Simulation summary

formula  space group  method  result
triclinic C₈H₂₆B₂N₄  P1̄, No. 2  rVV10  unit cell volume 294.5 Å³; number of atoms in the cell 40; volume per atom 7.363 Å³
Nb2Pt3Sn3  Imm2  r2SCAN  unit cell volume (16 atoms) 360.8 Å³
CoPt3Cu3  Imm2  EAM (force field)  unit cell volume 181.1 Å³; number of atoms in the cell 14
pyrite-type SiN₂  -  r2SCAN  unit cell volume 87.48 Å³; number of atoms in the cell 12
A15 V₃Ga  -  PBEsol  unit cell volume (Z = 2) 106.5 Å³
In5AgS8  F-43m  PBEsol  unit cell volume 1265 Å³; number of atoms in the cell 56
orthorhombic Co₂Ni  Cmcm, No. 63  r2SCAN  unit cell volume (Z = 4) 127.0 Å³
monoclinic Ag₂In₂TeS₃  C2, No. 5  PBEsol  unit cell volume 413.6 Å³; number of formula units Z 2
tetragonal Rb₂GeBr₂I₂  I4/mmm, No. 139  r2SCAN  unit cell volume 554.2 Å³; number of atoms in the cell 14
cubic ordered MgZn₀.₂₅Cd₀.₇₅LaIn  P4̄3m, No. 215  PBEsol  unit cell volume (16 atoms) 397.0 Å³; volume per atom 24.81 Å³
hexagonal InN  P6̄m2, No. 187  r2SCAN  unit cell volume (Z = 1) 26.12 Å³; volume per atom 13.06 Å³
Ti2MnPt2CuAl2  P-4m2  MS1  unit cell volume 111.3 Å³; number of atoms in the cell 8